Computed values

When orthorhombic Mo3C in Immm, No. 71 is calculated with r2SCAN, the cell volume is 106.4 Å³, the number of formula units Z is 2 and the volume per atom is 13.29 Å³. When Ga2B3N4As in Imm2 is calculated with r2SCAN, the volume of the unit cell (20 atoms) is 189.3 Å³. We ran OFR2 on tetragonal CaMgAu2 in P4/mmm, No. 123 and found that its cell volume V (4 atoms) is 79.97 Å³. When tetragonal ordered Ge0.5Sn0.5TaC in I-4m2, No. 119 is calculated with PET-MAD-S 1.6 (machine-learned potential) (remark: doubtful: it relaxed to a cell whose proportions differ from the given one's by over 8%), the unit cell volume is 213.2 Å³ and the number of atoms in the cell is 12.